Computed values

| compound | space group | case | functional | volume [Å³/atom] |
|---|---|---|---|---|
| Cs₆CdS₄ | P6₃mc | - | r²SCAN+rVV10 | 37.5 |
| YBiGeO₅ | Pbca | - | r2SCAN | 14.1 |
| AgBS₂ | I-42d | - | PET-OMAD-S (machine-learned potential) | 15.7 |
| CdPb₂S₃ | Immm | (001)-plane biaxial strain: +1.6% | WC | 24.5 |